Calculated properties

monoclinic TaNbV3 [Cm, #8], at 12 GPa
functional: DFT (PBEsol)
wavenumber of the lowest-lying optical phonon at the Brillouin zone centre (negative if imaginary): 143.3 1/cm

orthorhombic BaZn2Sb2 [Pnma, #62]
functional: HSE06 with spin–orbit coupling
intrinsic S at 300 K: -42 μV/K
intrinsic S at 600 K: -55 μV/K
intrinsic S at 900 K: -58 μV/K

tetragonal La2MgO2Se2 [P-4m2, #115], at 300 K
functional: r2SCAN meta-GGA
median group speed of heat-carrying modes in the direction of best heat conduction: 1.7 km s⁻¹
median relaxation time τ of the heat carriers in the direction of maximum thermal conductivity: 8.8 ps

cubic SrPtSi [P2_13, #198]
functional: HSE06 with spin–orbit coupling
intrinsic thermopower at 300 K with a scattering rate proportional to the density of states: -2 μV/K
intrinsic thermopower at 600 K with a scattering rate proportional to the density of states: -1 μV/K
intrinsic thermopower at 900 K with a scattering rate proportional to the density of states: 0 μV/K

rhombohedral MgSnN2 (magnesium tin nitride) [R-3m, #166], neutral N vacancy (V_N), N-rich
functional: r2SCAN+rVV10
E_form: 3.60 eV

Ba2SnTe3 [P-3m1]
functional: r2SCAN meta-GGA
wavenumber of the lowest-lying optical phonon at the Brillouin zone centre (negative if imaginary): 22.71 1/cm

tetragonal Pb2HgSnTe4 [P4mm, #99]
functional: r2SCAN meta-GGA
remark: without LO-TO splitting
highest optical phonon frequency at Γ: 109 1/cm

GaN channel with an amorphous In0.6Al0.4O1.5 dielectric
functional: r2SCAN with hybrid band edges
remark: a learned potential made the glass
barrier height for holes going from GaN to In0.6Al0.4O1.5: 1.22 eV

monoclinic KNa5Br6 [C2/m, #12]
functional: r2SCAN+rVV10
[101] hole mass: 2.2 m_e
[10−1] hole mass: 2.8 m_e
hole mass along the b-axis: 3.3 m_e

orthorhombic Y3WB7 [Cmcm, #63]
functional: r2SCAN with spin–orbit coupling
remark: The undoped crystal's own electrons and holes change the coefficient by 10 μV/K or more up to 10²¹ per cm³ at 300 K, up to 10²¹ at 600 K and up to 10²¹ at 900 K, and the second set's often at heavier doping and lower temperature too. Those values, of which some even have their sign reversed, hang on the overlap, and on giving electrons and holes the same relaxation time. r2SCAN can close a real gap. HSE06 gives these bands no gap
intrinsic c-axis conductivity normalised by the relaxation time τ at 300 K: 34 ×10¹⁸ per Ω m s
intrinsic c-axis conductivity normalised by the relaxation time τ at 600 K: 42 ×10¹⁸ per Ω m s
intrinsic c-axis conductivity normalised by the relaxation time τ at 900 K: 49 ×10¹⁸ per Ω m s

monoclinic La2MgPtO6 [P2_1/c, #14]
functional: r2SCAN meta-GGA
static dielectric constant ε0: 18.9

tetragonal Ti2Pt2GaSb [I-42d, #122]
functional: r2SCAN meta-GGA
unit-cell parameter a: 6.087 Å
lattice parameter c: 12.15 Å
density: 9.995 g/cc
average nearest-neighbour interatomic distance: 2.585 Å